Within r2SCAN+rVV10, RaF2(111) covered by TaNi2(110) is found to have a shortest nearest-neighbour distance across the interface of 2.11 angstrom and an interface dipole of 2.52 eV.
Within r2SCAN+rVV10, P3221 SiO2(01-11) on I-42d CdSnP2(110) is found to have a shortest nearest-neighbour distance across the interface of 1.65 angstrom.
Within r2SCAN+rVV10, hexagonal MoTe2(0001) covered by SrTa4O11(11-20) is found to have a shortest nearest-neighbour distance across the interface of 2.96 angstrom.
P-31m Ta2N(0001) on P-3m1 La2O3(0001) was studied in r2SCAN+rVV10, where its shortest nearest-neighbour distance across the interface equals 2.09 angstrom.